Computed values

When NaCl-type YS is calculated with r2SCAN meta-GGA, the enthalpy of formation is -2.26 eV per atom.

When CH3SiNO (Pnma, no. 62) (external pressure of 6 GPa) is calculated with evGW0@r²SCAN, the calculated minimum direct band gap is 8.715 eV.

When K3AuSeS (R3c) is calculated with DFT-LDA, the conduction-band effective mass is 0.42 m0.

When La substituting for Ba (La_{Ba}) in B1 BaO is calculated with r²SCAN with HSE06 band edges (remark: further charges may be stable), the (+/0) level relative to the valence band maximum is 3.32 eV and the (+/0) level's depth below the conduction band minimum is 0.00 eV.

When Na4CdP2 (Cc, no. 9) (bands: hse06, direction: fastest, kelvin: 300, field: 100, length: 50) is calculated with ensemble Monte Carlo (on r²SCAN's valleys corrected by HSE06), the transient electron drift velocity averaged over the initial 50 nm at 100 kV/cm is 3.14 10⁷ cm/s and the μe along the field (Monte Carlo) is 840 cm² V⁻¹ s⁻¹.

We ran r2SCAN meta-GGA on Sr2CaLaIr (P4/mmm, no. 123) and found that its wavelength of the dip in reflectivity is 520 nm and its dip reflectivity R_dip is 46 %.

We ran HSE06 hybrid DFT on AlVSbO6 (P42nm, no. 102) and found that its largest sphere-integrated V moment magnitude is 0.82 μ_B.

When Na2AuCoO4 (Pm, no. 6) (ε_biax = +2% in the (100) plane, all other strains zero) is calculated with DFT (PBEsol), the max. atomic spin moment ms is 1.499 μ_B, the strain energy is 2.821 meV atom⁻¹ and the ⟨σ∥⟩ (tension positive) is 1.833 GPa.

We ran r2SCAN meta-GGA on Sc3NiAl3Ge2 (P-62m, no. 189) and found that its theoretical density is 4.60 g/cc, its energy relative to competing phases is -37 meV atom⁻¹, its cohesive energy (E_coh) is 4.71 eV per atom and its total density of states (TDOS) at EF is 0.44 per eV per atom.

When a-Ge36As29Se35 is calculated with r²SCAN with HSE06's shift (remark: a learned potential made the glass; this method failed a lab check: Tauc gap, between like materials), the calculated Tauc gap energy ET is 0.786 eV.

When GaAl3 (I4/mmm, no. 139) is calculated with r2SCAN meta-GGA, the mean atoms-in-molecules (AIM) basin volume for Ga is 19.8 Å^3 and the mean atoms-in-molecules (AIM) basin volume for Al is 14.9 Å^3.

We ran r2SCAN meta-GGA on ilmenite-type ZnSnO3 and found that its single-crystal elastic constant C15 is -17.0 GPa.